DFT results

compound  space group  theory  result
S2 Se1 Sr6 Te3  No. 12  r2SCAN+rVV10  conventional cell volume 778.1 Å³; number of formula units Z 2
Fe1 Mn2 Si1  No. 139  LDA  conventional cell volume 164.8 Å³; number of formula units Z 4
rock-salt sodium fluoride  No. 225  PBEsol  conventional cell volume (Z = 4) 100.2 Å³; volume per atom 12.53 Å³
sodium indate  No. 194  vdW-DF-cx  conventional cell volume (8 atoms) 103.6 Å³; volume per atom 12.95 Å³
Ge4 Ni4 Sc3  No. 71  r2SCAN  conventional cell volume (22 atoms) 328.2 Å³; volume per atom 14.92 Å³
Au2 Ge1 S4 Zn1  No. 82  PET-MAD-S 1.6 (machine-learned potential)  conventional cell volume (16 atoms) 335.5 Å³; volume per atom 20.97 Å³
Cs1 S7 Sc1 V2  No. 5  r2SCAN+rVV10  conventional cell volume (Z = 2) 572.2 Å³
Ga1 Hg2 Li1 S4  No. 31  r2SCAN  conventional cell volume 366.2 Å³; number of atoms in the cell 16; volume per atom 22.89 Å³
magnesium phosphide  No. 164  HSE06  conventional cell volume 96.85 Å³; number of formula units Z 1
InGa2Te2Se  Cm  r2SCAN+D3(BJ)  conventional cell volume 736.0 Å³; number of atoms in the cell 24
FePd6Ni2  Fmmm  PET-OMat-S (machine-learned potential)  conventional cell volume 504.1 Å³; number of atoms in the cell 36
K4 Sb3  No. 63  PBEsol  conventional cell volume (28 atoms) 1097 Å³
Au8 Y1  No. 139  r2SCAN  conventional cell volume 333.9 Å³; number of formula units Z 2
Al1 F1 Li2 O2  No. 164  r2SCAN  conventional cell volume (Z = 1) 47.53 Å³
iron(III) fluoride  No. 5  r2SCAN+U  conventional cell volume 1278 Å³; number of formula units Z 24
Ag1 Pb1  No. 221  EAM (force field)  conventional cell volume (Z = 1) 46.29 Å³